[r2SCAN] HfCuAu [I4mm]: Re εr at 633 nm wavelength = 9.2, ε″(633 nm) = 18
[r2SCAN] Nb2As [Pnma]: Re εr at 633 nm wavelength = -1.7, ε″(633 nm) = 23
[r2SCAN+rVV10] Co₂AsTe₂ [P6₃/mmc]: Re εr at 633 nm wavelength = -1.5, ε″(633 nm) = 16
[r2SCAN] TiPdZn₂ [F-43m]: Re εr at 633 nm wavelength = -1.4, ε″(633 nm) = 16
[r2SCAN] SrNi2P2 [I4/mmm]: Re εr at 633 nm wavelength = -3.0, ε″(633 nm) = 4.8
[r2SCAN] SrPdPtSn₂ [I-4m2]: Re εr at 633 nm wavelength = -4.6, ε″(633 nm) = 8.4
[r2SCAN] BaScCo4P4 [P4/mmm]: Re εr at 633 nm wavelength = 2.1, ε″(633 nm) = 11
[r2SCAN] PdAuZn [I4mm]: Re εr at 633 nm wavelength = -12, ε″(633 nm) = 8.8